Calculated properties

Calculations on ordered W0.5Mo0.5S1.5Se0.5 (P3m1) (uniaxial strain ε = +3.6% along [0001]) with rev-vdW-DF2 yield a volume of 19 Å³/atom.